DFT-PBEsol run on magnesium diazide (MgN6) (P6_3/m, no. 176) finished: V/N = 13.8 Å³ per atom
DFT-PBEsol run on ordered CdTe0.25S0.75 (P-43m, no. 215) finished: calculated density = 5.182 g/cc, mean NN distance = 2.576 angstrom, lattice parameter along the a axis = 5.998 angstrom, average bond length from Te to its 4 closest atoms = 2.746 angstrom, average bond length from S to its 4 closest atoms = 2.551 angstrom
DFT-r2SCAN run on ThRhP (P6_3/mmc, no. 194), element: Rh finished: average screening-induced shift of the rhodium 3d5/2 level = 0.47 eV
DFT-r2SCAN run on Hf4Al3 (P6/mmm, no. 191) finished: computed bandgap = 0.00 eV